First-principles data

- As2FeInO8 (space group I-4m2): r2SCAN+U Pugh's ratio B/G 2.51, longitudinal speed of sound 6.75 km/s, transverse sound velocity 3.44 km/s, mean sound velocity v_m 3.86 km/s, Debye temperature 510 K, κ_min 1.5 W/(m·K)
- Ag2PTeSe4 (space group P1): r2SCAN+rVV10 (remark: metallic, and in good metals electrons carry most of the heat) Pugh's ratio B/G 2.60, longitudinal speed of sound 2.83 km/s, transverse sound velocity 1.43 km/s, mean sound velocity v_m 1.60 km/s, Debye temperature 163 K, κ_min 0.37 W/(m·K)